DFT results

With r2SCAN, we obtain for Ca₄Ti₃SnSi₄O₂₀ (P1̄) a conduction-band effective mass of 6.60 m₀. With r²SCAN+rVV10, we obtain for Cd₅ZnBr₁₂ (C2/m) a conduction-band effective mass of 0.29 m₀. Calculations on CaHgBr2 (R-3m) with HSE06 yield a conduction-band effective mass of 0.45 m₀. With r²SCAN+rVV10, we obtain for Rb2U2S5 (Cmce) a conduction-band effective mass of 10.00 m₀. Calculations on Cr₂S₃ (P1̄) with r2SCAN yield a conduction-band effective mass of 2.00 m₀. Calculations on NaIn₂GaF₆ (Fm3̄m) with MS1 yield a conduction-band effective mass of 0.49 m₀. Calculations on In₃Ga₅Se₄S₄ (Pm) with rVV10 yield a conduction-band effective mass of 0.10 m₀. With LDA+SOC, we obtain for fcc Ar a conduction-band effective mass of 0.61 m₀. As measured, it has an electron mass of 0.45 m_e (solid, from Wannier series of methyl iodide impurity, impurity absorption spectra). With r2SCAN, we obtain for Ba₃Pa₂As₂O₅ (I4/mmm) a conduction-band effective mass of 17.00 m₀. Calculations on BeAg₂SnSe₄ (I4̄) with HSE06 yield a conduction-band effective mass of 0.14 m₀. Calculations on Sr₂TmNbO₆ (Imm2) with r2SCAN yield a conduction-band effective mass of 0.94 m₀. Calculations on Na₂Ge(OH)₆ (R3̄) with r²SCAN+rVV10 yield a conduction-band effective mass of 0.42 m₀.